Computed values

## CrF₆La [R3̄m]
r2SCAN+U results
hull distance: 53 meV per atom
ρ: 5.20 g/cc

## Co₅Ni₆Pt [Cmmm]
r²SCAN results
resistivity–mean free path product along the worst axis: 9.51 ×10⁻¹⁶ Ω m²
spin polarization P of the electric current: 69 %

## C₉F₆HfNaSc₈W₃ [Cm], (001) slab
r²SCAN results
surface energy: 0.40 J/m²

## AuLuPbS₃ [Cmcm]
r2SCAN shifted to the HSE06 gap results
n(0): 2.90
ε_inf: 8.40
refractive index at 589 nm: 3.32
long-wavelength birefringence: 0.190
birefringence Δn at 589 nm: 0.338
direct absorption edge (α = 1 μm⁻¹): 2.45 eV

## Ce₂Hf₃N₆Pu [C2/m]
r²SCAN results
Ce 5d orbital occupancy per atom: 1.9
band center ε_5d − EF of occupied Ce states: -3.15 eV
Ce 4f orbital occupancy per atom: 1.1
band center ε_4f − EF of occupied Ce states: -1.10 eV
Pu 6d orbital occupancy per atom: 1.7
band center ε_6d − EF of occupied Pu states: -3.34 eV

## Nb₄AlC₃(0001) (P6₃/mmc) on top of CdCN₂(011̄2) (R3̄m)
r2SCAN+rVV10 results
remark: this method failed a lab check: work of separation
work of separation (WoS): 2.59 J/m²

## spinel magnesium scandium sulfide, Scᵢ
DD-RSH-CAM results
(3+/2+) CTL above the VBM: 2.30 eV
(3+/2+) CTL below the CBM: 0.94 eV
(2+/+) CTL above the VBM: 2.89 eV
(2+/+) CTL below the CBM: 0.36 eV
(+/0) CTL above the VBM: 3.15 eV
(+/0) CTL below the CBM: 0.10 eV

## GeIn₇O₈Rh [F4̄3m]
r²SCAN results
average longitudinal optical (LO) phonon energy: 51 meV

## AgCuF₆Rb [C2]
HSE results
calculated Eg (direct): 2.64 eV

## Nb2BN [Cmcm]
r²SCAN results
Nb a-axis RMS displacement at 298 K: 0.049 Å
b-axis RMS displacement of Nb at 298 K: 0.048 Å
298 K rms displacement ⟨u_c²⟩^(1/2) of niobium atoms: 0.048 Å
B a-axis RMS displacement at 298 K: 0.058 Å
b-axis RMS displacement of B at 298 K: 0.069 Å
298 K rms displacement ⟨u_c²⟩^(1/2) of boron atoms: 0.057 Å

## Mg₂O₆SbV [R3], T = 300 K
r²SCAN results
100 × F_cubic/F_harmonic at classical thermal displacements: 15
four-phonon scattering as a percentage of all scattering of heat-carrying phonons: 3
coherence contribution to lattice thermal conductivity in percent: 3

## Rb3AuGe4 [Pmmn], at 300 K
r²SCAN results
100 × F_cubic/F_harmonic at classical thermal displacements: 23
four-phonon scattering as a percentage of all scattering of heat-carrying phonons: 17
coherence contribution to lattice thermal conductivity in percent: 16

## As₃SnZn₂ [Cc]
r2SCAN+rVV10 results
E_f: -0.17 eV per atom

## BaBiO₆P [P312]
AM05 results
average volume per atom: 15.0 A^3/atom

## F₆MgRu [R3̄]
r2SCAN shifted to the HSE06 gap results
n(0): 1.61
ε_inf: 2.59
refractive index at 589 nm: 1.65
long-wavelength birefringence: 0.023
birefringence Δn at 589 nm: 0.042
direct absorption edge (α = 1 μm⁻¹): 2.57 eV

## Al₈Fe₄Zr [I4/mmm]
r²SCAN results
average volume per atom: 14.1 A^3/atom

## Al₂MoW [P4mm]
PET-OMAD-S (machine-learned potential) results
remark: without LO-TO splitting
ω_max(Γ): 358 1/cm

## Ir₃O₁₂Sr₅ [P6̄2m]
r²SCAN results
absolute value of the spin moment μS at the Ir site (SOC included): 0.65 μ_B
net spin moment with SOC: 1.51 μB per formula unit

## C₁₀H₈FNO₂S [P1̄]
HSE results
calculated E_gap: 5.09 eV

## LuO₈Se₂Tl [P3̄m1]
r²SCAN results
mn* parallel to the (001) plane: 0.47 m₀
c-axis electron effective mass: 1.5 m₀

## Ag₂AlGaO₄ [P3̄m1]
r2SCAN with HSE06 band edges results
Fermi-level limit for hole doping measured upward from the top of the valence band: -0.44 eV
n-type doping limit below the CBM: 0.14 eV

## MnTe [F-43m], (111) surface
r²SCAN results
remark: may be polar
surface energy: 0.50 J/m²

## PtSi(100) (Pnma) on top of NiGe(101) (Pnma)
r2SCAN+rVV10 results
work of separation (WoS): 2.81 J/m²
shortest interatomic distance across the interface: 2.19 Å
work function of the film minus that of the substrate: 0.32 eV

## Ge₂NiRu [Fm3̄m]
GGA-PBEsol results
electronic density of states near the Fermi level (within about 0.2 eV): 0.891 states/eV per atom
Fermi velocity averaged over the Fermi surface: 3.697 10⁵ m/s
elastic stiffness c11: 185.7 GPa
elastic stiffness c12: 192.3 GPa
elastic stiffness c44: 17.70 GPa

## SrRh2O4 [Pmmn], (010) surface, ending in half a plane of Sr over 2 O, from the bulk band edges
r²SCAN results
CBM depth below vacuum: 0.69 eV

## Pnma SrRuO3(100) on Pnma LaCrO3(100)
r2SCAN+rVV10 results
shortest interatomic distance across the interface: 1.97 Å
interface dipole: 0.33 eV

## zinc aluminate spinel
GGA-PBE results
compression modulus: 188 GPa
measured: bulk modulus = 201.7 GPa

## CaLaPtSi₃ [Fmmm]
r²SCAN results
remark: metallic, and in good metals electrons carry most of the heat
B/G ratio: 1.58
speed of sound (longitudinal): 5.41 km/s
vt: 3.17 km/s
Debye-averaged speed of sound: 3.52 km/s
θ_Debye: 377 K
theoretical minimum κL: 0.85 W/(m K)

## BiMnO₃ (bismuth manganite) [C2/c]
r2SCAN+U results
valence band effective density of states Nv at 300 K: 3.6e+19 cm⁻³
E(VB) − E(VB−1) in the spin channel of the valence-band maximum: 0.50 eV
energy distance to the opposite-spin VBM: 1.39 eV

## BrI₅In₅ [C2/m]
r2SCAN+rVV10 results
band center ε_4p − EF of occupied Br states: -3.52 eV

## AlGaSc [Pnma]
r²SCAN results
⟨ε2^inter⟩ (800–2500 nm): 34

## MgIn₂O₄ (magnesium indium oxide) [Cmcm]
MACE-MPA-0 (machine-learned potential) results
average volume per atom: 12.0 A^3/atom